Simulation summary

crystal; space group; functional; result; observed
Sr2ScAu3Sn4; P-4m2; DFT (r2SCAN); "ΔE_hull 94 meV/atom; energy of cohesion 3.74 eV/atom; N(EF) 0.34 per eV per atom; band value of the electronic specific heat coefficient 8.1 mJ/(mol K²); D_calc 8.34 g cm⁻³; DFT+SOC formation energy -0.660 eV/atom"; -
UMn2; Fd-3m; DFT (r2SCAN); "ΔE_hull 121 meV/atom; energy of cohesion 3.93 eV/atom; N(EF) 1.01 per eV per atom; band value of the electronic specific heat coefficient 7.17 mJ/(mol K²); D_calc 11.81 g cm⁻³; DFT+SOC formation energy 0.018 eV/atom"; density = 12.57 g/cm³ (C15)
Mn2N; C2/m; DFT (r2SCAN); "ΔE_hull 4 meV/atom; energy of cohesion 4.24 eV/atom; N(EF) 0.30 per eV per atom; band value of the electronic specific heat coefficient 2.13 mJ/(mol K²); D_calc 6.21 g cm⁻³"; Mn2N (phase not stated): density = 6.572 g/cm³ (X-ray density)
monoclinic As4 Ca3 Pt2; C2/m; DFT (r2SCAN); "ΔE_hull 68 meV/atom; energy of cohesion 4.27 eV/atom; N(EF) 0.34 per eV per atom; band value of the electronic specific heat coefficient 7.11 mJ/(mol K²); D_calc 6.89 g cm⁻³; DFT+SOC formation energy -1.022 eV/atom"; -
tetragonal B1 Ir1 La1 Rh2; P4/mmm; DFT (r2SCAN); "ΔE_hull 44 meV/atom; energy of cohesion 6.30 eV/atom; N(EF) 0.61 per eV per atom; band value of the electronic specific heat coefficient 7.25 mJ/(mol K²); D_calc 11.68 g cm⁻³; DFT+SOC formation energy -0.666 eV/atom"; -
monoclinic Au1 Hf4 Si4; C2/m; DFT (r2SCAN); "ΔE_hull 12 meV/atom; energy of cohesion 6.05 eV/atom; N(EF) 0.36 per eV per atom; band value of the electronic specific heat coefficient 7.65 mJ/(mol K²); D_calc 11.12 g cm⁻³; DFT+SOC formation energy -0.773 eV/atom"; -
cubic Cu3 Fe4 O12 Yb1; Im-3; r2SCAN+U; "ΔE_hull 35 meV/atom; N(EF) 0.21 per eV per atom; band value of the electronic specific heat coefficient 10.2 mJ/(mol K²); D_calc 6.50 g cm⁻³; DFT+SOC formation energy -1.549 eV/atom"; -
orthorhombic Co1 Ga1 Nd1; Pnma; DFT (r2SCAN); "ΔE_hull 75 meV/atom; N(EF) 0.53 per eV per atom; band value of the electronic specific heat coefficient 3.75 mJ/(mol K²); D_calc 7.77 g cm⁻³; M_tot (excl. 4f) 0.00 μB per formula unit"; -